At the the study of doping limits (r²SCAN, against HSE06's band edges) level, Li3La8CuNb4O24 (P-1) shows an n-type doping limit below the CBM of 2.18 eV.
According to the study of doping limits (r²SCAN+rVV10, against HSE06's band edges), Mg2CdSeS2 (Cmc21) has an n-type doping limit below the CBM of -0.17 eV, a VBM-referenced Fermi energy at the hole-doping limit of 0.22 eV and a doping limit (lesser of n-type and p-type) of -0.17 eV.
At the the study of doping limits (r²SCAN, against HSE06's band edges) level, Tl4P2O7 (P-3m1) shows an n-type doping limit below the CBM of 0.93 eV.